First-principles data

tetragonal Ga2GeSe (#122); HSE06 hybrid DFT; calculated band gap 1.28 eV
tetragonal Li5La5Si4N12 (#117), Li vacancy, Wyckoff 8i, at 0.12 0.29 0.14 in direct coordinates; r²SCAN with HSE06 band edges (remark: further charges may be stable); unpaired electron count at charge 0 1; unpaired electron count at charge -1 0.00
La_Si at the abrupt SiO2/Si(001) interface, 1.69×10¹⁴ cm⁻²; HSE06 hybrid DFT (remark: energies inside the insulator are largely the cost of charging the slab; a lone dopant may differ; an idealized interface; this method failed its lab check); energy change on moving the impurity from the main interface site to a substitutional site in the silicon interior 2.24 eV; substitutional site energy on the Si site at the interface, relative to the main interface site 0.00 eV
YAB (YAl3(BO3)4) (R32), Zr on Y's site, in the growth that favours it most; r²SCAN with HSE06 band edges; formation energy at the VBM for charge state +1 -3.22 eV; formation energy at the VBM for charge state 0 1.52 eV; formation energy at the VBM for charge state -1 7.98 eV; formation energy at the VBM for charge state -2 14.50 eV; formation energy at the VBM for charge state -3 21.71 eV